At the optB86b-vdW level, IrPtGeSi (space group Pmn21) shows a density of states within about 0.2 eV of the Fermi level of 0.151 states/eV per atom. According to r2SCAN, YPd4Cu2In (space group R-3m) (remark: doubtful) has a density of states within about 0.2 eV of the Fermi level of 0.431 states/eV per atom. According to rev-vdW-DF2, Nb3S5Se (space group P3m1) (at the lattice parameters of Re3S5Se) (remark: doubtful: it relaxed to a cell whose proportions differ from the given one's by over 8%) has a density of states within about 0.2 eV of the Fermi level of 0.894 states/eV per atom. According to HSE03, Mg4CuGa (space group I422) (+1.5% (100) biaxial strain) has a density of states within about 0.2 eV of the Fermi level of 0.327 states/eV per atom and a mean in-plane stress, positive in tension of 0.554 GPa.